DFT results

When a (010)-oriented surface of orthorhombic Y2AgSe [Cmcm, no. 63] (terminated by Se over Y) is calculated with DFT (r2SCAN), the outward relaxation of surface Se atoms relative to the slab center is 0.14 Å.
When the (110) surface of HfVO4 [I41md] (ending in O over O and HfV) is calculated with r²SCAN+U, the outward relaxation of surface O atoms relative to the slab center is -0.04 Å.
We ran DFT (r2SCAN) on a (100)-oriented surface of cubic Laves phase YCo2 [Fd-3m, no. 227] (terminated by a half layer of Co over Y) and found that its outward relaxation of surface Co atoms relative to the slab center is -0.26 Å.
We ran DFT (r2SCAN) on a (010)-oriented surface of orthorhombic lithium metagallate [Pna2_1, no. 33] (terminated by LiGaO2 over LiGaO2) and found that its outward relaxation of surface O atoms relative to the slab center is -0.03 Å, its outward relaxation of surface Ga atoms relative to the slab center is -0.27 Å and its outward relaxation of surface Li atoms relative to the slab center is -0.04 Å.
When the (101) surface of AgRuO4 [I41/a] (ending in O over O, Ru, O, O and Ag) is calculated with DFT (r2SCAN), the outward relaxation of surface O atoms relative to the slab center is 0.01 Å.
When a (100)-oriented surface of monoclinic Y5Ta2O12 [C2/m, no. 12] (terminated by Y over Y and 2 O) is calculated with DFT (r2SCAN), the outward relaxation of surface Y atoms relative to the slab center is -0.33 Å.
When a (100)-oriented surface of orthorhombic ScMn2BC [Cmcm, no. 63] (terminated by ScMn2BC over ScMn2BC) is calculated with DFT (r2SCAN), the outward relaxation of surface C atoms relative to the slab center is 0.06 Å, the outward relaxation of surface Mn atoms relative to the slab center is 0.09 Å, the outward relaxation of surface B atoms relative to the slab center is -0.25 Å and the outward relaxation of surface Sc atoms relative to the slab center is -0.25 Å.
When the (10-10) surface of Co2Ga2Ge [P-3m1] (ending in half a plane of Ge over CoGa) is calculated with DFT (r2SCAN), the outward relaxation of surface Ge atoms relative to the slab center is -0.09 Å.
When a (100)-oriented surface of orthorhombic Sr2Sb2O5 [Pnma, no. 62] (terminated by O over 2 Sb) is calculated with DFT (r2SCAN), the outward relaxation of surface O atoms relative to the slab center is -0.21 Å.
We ran r²SCAN+U+rVV10 on a (20-1)-oriented surface of lindbergite (MnC2O4·2H2O) (terminated by 2 H over O and MnC2O4) and found that its outward relaxation of surface H atoms relative to the slab center is -0.06 Å.
We ran DFT (r2SCAN) on the (112) surface of D022 TaPd3 [I4/mmm] (ending in TaPd3 over TaPd3) and found that its outward relaxation of surface Pd atoms relative to the slab center is 0.02 Å and its outward relaxation of surface Ta atoms relative to the slab center is -0.20 Å.
We ran DFT (r2SCAN) on a (010)-oriented surface of orthorhombic ordered Sr0.5Ca0.5Ge [Pmc2_1, no. 26] (terminated by SrGe over CaGe) and found that its outward relaxation of surface Ge atoms relative to the slab center is -0.10 Å and its outward relaxation of surface Sr atoms relative to the slab center is 0.13 Å.